Q: What does r2SCAN+U, scaled to measurement give for wolframite-type magnesium tungstate?
A: The E<sub>em</sub>(Mn²⁺) from r²SCAN+U is 1.77 eV.

Task: estimate the r2SCAN+U, scaled to measurement result for Mg2AuI5 (C2/m) (ion: Mn2+).
Answer: E<sub>em</sub>(Mn²⁺) from r²SCAN+U 1.83 eV

Q: What does r2SCAN+U, scaled to measurement give for SrPtSi4O10 (P4/ncc) (ion: Mn2+, site: Sr)?
A: The E<sub>em</sub>(Mn²⁺) from r²SCAN+U is 2.71 eV.

Task: estimate the r2SCAN+U, scaled to measurement result for langasite-type CTGS.
Answer: E<sub>em</sub>(Mn²⁺) from r²SCAN+U 2.11 eV